{"compound": "AgBi2CuO2Se2", "space_group": "P-4m2", "method": "HSE06 with spin–orbit coupling", "undoped conductivity over relaxation time (a, 600 K) [×10¹⁸ per Ω m s]": 0.0030, "undoped conductivity over relaxation time (a, 900 K) [×10¹⁸ per Ω m s]": 0.089, "undoped conductivity over relaxation time (c, 600 K) [×10¹⁸ per Ω m s]": 0.00099, "undoped conductivity over relaxation time (c, 900 K) [×10¹⁸ per Ω m s]": 0.022}